Computed values

formula	space group	functional	result
Hf2Co7 intermetallic	Fmmm, No. 69	r2SCAN	energy above hull 23 meV/atom; cohesive energy 5.29 eV/atom; states at Fermi level 0.92 per eV per atom; unenhanced Sommerfeld coefficient 19.62 mJ/(mol K²); density 11.05 g/cm³; formation energy with spin-orbit coupling -0.203 eV/atom
Ba2PdPtZn6 intermetallic	Fm-3m, No. 225	r2SCAN	energy above hull 51 meV/atom; cohesive energy 2.70 eV/atom; states at Fermi level 0.38 per eV per atom; unenhanced Sommerfeld coefficient 9.1 mJ/(mol K²); density 6.88 g/cm³; formation energy with spin-orbit coupling -0.426 eV/atom
Sc3GaS (scandium gallium sulfide)	Pnma, No. 62	r2SCAN	energy above hull 24 meV/atom; cohesive energy 4.73 eV/atom; states at Fermi level 0.51 per eV per atom; unenhanced Sommerfeld coefficient 5.95 mJ/(mol K²); density 3.96 g/cm³
Sc2CoAgGa4 intermetallic	Amm2, No. 38	r2SCAN	energy above hull 84 meV/atom; cohesive energy 3.81 eV/atom; states at Fermi level 0.42 per eV per atom; unenhanced Sommerfeld coefficient 7.84 mJ/(mol K²); density 6.76 g/cm³